- Mg2Pd5As2 (#123): r²SCAN energy above hull (E_hull) 76 meV/atom, crystal binding energy relative to isolated atoms 3.80 eV/atom, density of states at the Fermi level 0.31 per eV per atom, unrenormalized Sommerfeld coefficient γ0 6.66 mJ/(mol K²), ρ 8.11 g/cm3
- La2AuZnGe2 (#25): r²SCAN energy above hull (E_hull) 25 meV/atom, crystal binding energy relative to isolated atoms 4.28 eV/atom, density of states at the Fermi level 0.53 per eV per atom, unrenormalized Sommerfeld coefficient γ0 7.50 mJ/(mol K²), ρ 7.99 g/cm3, E_form (SOC) -0.878 eV/atom